r2SCAN+rVV10 run on Na2ZrS3 (C2/m) finished: net magnetic moment = 0.0 μB per atom
r2SCAN meta-GGA run on Eu2IF3 (P-3m1) finished: net magnetic moment = 2.3 μB per atom
vdW-DF3-opt2 run on Li3H2 (R-3m) finished: net magnetic moment = 0.0 μB per atom
r2SCAN meta-GGA run on Li4HgS3 (P4/mmm) finished: net magnetic moment = 0.0 μB per atom
r2SCAN meta-GGA run on BaZnSn2Se6 (P1) finished: net magnetic moment = 0.0 μB per atom
r2SCAN+rVV10 run on Cs2Sn2Se5 (C2) finished: net magnetic moment = 0.0 μB per atom
r2SCAN meta-GGA run on ZrMoGe (P4/nmm) finished: net magnetic moment = 0.0 μB per atom
r2SCAN meta-GGA run on TaSeS (Cm) finished: net magnetic moment = 0.0 μB per atom
r2SCAN+rVV10 run on RaThBr6 (P42/mcm) finished: net magnetic moment = 0.0 μB per atom
r2SCAN+D4 run on sulfur dichloride (P21) finished: net magnetic moment = 0.0 μB per atom
r2SCAN+rVV10 run on Zr2PI2 (R-3m) finished: net magnetic moment = 0.0 μB per atom
GGA-PBE run on Ta2BS2 (P-3m1) finished: net magnetic moment = 0.0 μB per atom